r2SCAN run on InCa2PN4 (#31) finished: net magnetic moment = 0.00 μB per formula unit
MS-PBEl run on ZrNbTi2V2Ru2 (P-4m2) finished: net magnetic moment = 0.00 μB per formula unit
r2SCAN+U run on LiCr(CO3)2 (R-3) (remark: the magnetic order is undecided) finished: net magnetic moment = 3.0 μB per formula unit
r2SCAN run on BiZnZr (#129) finished: net magnetic moment = 0.00 μB per formula unit
r2SCAN run on NiCu8P3 (P63) finished: net magnetic moment = 0.00 μB per formula unit
r2SCAN+D4 run on orthorhombic SiS2 (#72) finished: net magnetic moment = 0.00 μB per formula unit
HSE06 run on NiPt2Fe (#123) finished: net magnetic moment = 5.65 μB per formula unit
HSE06 run on SnPb2GeTe4 (#1) finished: net magnetic moment = 0.00 μB per formula unit
r2SCAN run on Zr2SrN3 (#164) finished: net magnetic moment = 0.00 μB per formula unit
r2SCAN run on PaRbF6 (#67) finished: net magnetic moment = 0.00 μB per formula unit
HSE06 run on CaEuSn4 (P2/m) (remark: another spin order may be lower) finished: net magnetic moment = 7.01 μB per formula unit
r2SCAN run on BeB2S4 (I-4) finished: net magnetic moment = 0.00 μB per formula unit
r2SCAN run on tetragonal HfSrO3 (#140) finished: net magnetic moment = 0.00 μB per formula unit
r2SCANh run on PtRb2Te2 (#71) finished: net magnetic moment = 0.00 μB per formula unit
r2SCAN run on SnMnF6 (#148) finished: net magnetic moment = 0.00 μB per formula unit
r2SCAN run on VTiBaF7 (#9) finished: net magnetic moment = 0.00 μB per formula unit